Computed values

| Formula | Space group | Theory | Result |
|---|---|---|---|
| tetragonal In₄AuNi | P4/mmm | vdW-DF-cx | conventional cell volume (6 atoms) 129.0 Å³ |
| cubic InCuNiZr | F4̄3m | DFT-r2SCAN | conventional cell volume 252.6 Å³; number of atoms in the cell 16 |
| tetragonal Al₃Ir₅Sc₈Ba₂ | I4/mmm | DFT-PBEsol | conventional cell volume 762.1 Å³; number of atoms in the cell 36 |
| tetragonal Ga₄CuMg₂ | P4/mmm | DFT-r2SCAN | conventional cell volume 119.4 Å³; number of formula units Z 1 |